Within DFT (r2SCAN), CaY₃Te₄ [Pm3̄m, #221] is found to have a width of the transparency window above the lowest plasmon of 0.00 eV, a spectral bandwidth of optical hyperbolicity of 0.00 eV, a chroma of 40, a lightness L* of 37, a color coordinate a* of 35 and a yellowness (b*) of -19.

Hf₄CN₃ [Cmmm, #65] was studied in DFT (r2SCAN), where its width of the transparency window above the lowest plasmon equals 0.00 eV, its spectral bandwidth of optical hyperbolicity equals 0.00 eV, its chroma equals 34, its lightness L* equals 92, its color coordinate a* equals -7 and its yellowness (b*) equals 34.

Within r²SCAN+rVV10, Na2Ca2Ta3O10 [I4/mmm] is found to have a width of the transparency window above the lowest plasmon of 3.39 eV, a spectral bandwidth of optical hyperbolicity of 1.24 eV, a chroma of 7, a lightness L* of 30, a color coordinate a* of -3 and a yellowness (b*) of -6.

ZrI [P4/nmm, #129] was studied in r²SCAN+rVV10, where its width of the transparency window above the lowest plasmon equals 0.00 eV, its spectral bandwidth of optical hyperbolicity equals 0.29 eV, its chroma equals 10, its lightness L* equals 67, its color coordinate a* equals -3 and its yellowness (b*) equals -9.

LiHgI [Cmcm, #63] was studied in r²SCAN+rVV10, where its width of the transparency window above the lowest plasmon equals 0.15 eV, its spectral bandwidth of optical hyperbolicity equals 0.65 eV, its chroma equals 6, its lightness L* equals 71, its color coordinate a* equals -3 and its yellowness (b*) equals 5.

ordered LiCd₀.₅Zn₀.₅ [F4̄3m, #216] was studied in r²SCAN+rVV10, where its width of the transparency window above the lowest plasmon equals 0.00 eV, its spectral bandwidth of optical hyperbolicity equals 0.00 eV, its chroma equals 25, its lightness L* equals 95, its color coordinate a* equals -8 and its yellowness (b*) equals 24.

Li2IrF [P63/mmc] was studied in DFT (r2SCAN), where its width of the transparency window above the lowest plasmon equals 0.00 eV, its spectral bandwidth of optical hyperbolicity equals 1.24 eV, its chroma equals 9, its lightness L* equals 71, its color coordinate a* equals -6 and its yellowness (b*) equals -7.

Within r²SCAN+rVV10, NaCu₂S₂ [Pnnm, #58] is found to have a width of the transparency window above the lowest plasmon of 0.21 eV, a spectral bandwidth of optical hyperbolicity of 1.38 eV, a chroma of 28, a lightness L* of 49, a color coordinate a* of 22 and a yellowness (b*) of 16.

Within DFT (r2SCAN), Ca5Ga2N4 [Cmce] is found to have a width of the transparency window above the lowest plasmon of 0.43 eV, a spectral bandwidth of optical hyperbolicity of 1.05 eV, a chroma of 5, a lightness L* of 55, a color coordinate a* of 1 and a yellowness (b*) of -5.

Within DFT (r2SCAN), AgCd2TaF6 [P-31m] is found to have a width of the transparency window above the lowest plasmon of 1.06 eV, a spectral bandwidth of optical hyperbolicity of 2.82 eV, a chroma of 3, a lightness L* of 84, a color coordinate a* of -1 and a yellowness (b*) of 3.

K₃Na₂Hg₃ [P6₃/mcm, #193] was studied in DFT (r2SCAN), where its width of the transparency window above the lowest plasmon equals 0.40 eV, its spectral bandwidth of optical hyperbolicity equals 0.00 eV, its chroma equals 5, its lightness L* equals 90, its color coordinate a* equals 0.00 and its yellowness (b*) equals 5.

Within r²SCAN+rVV10, NaZn₂Bi₂ [I4/mmm, #139] is found to have a width of the transparency window above the lowest plasmon of 0.00 eV, a spectral bandwidth of optical hyperbolicity of 1.27 eV, a chroma of 19, a lightness L* of 61, a color coordinate a* of 0.00 and a yellowness (b*) of -19.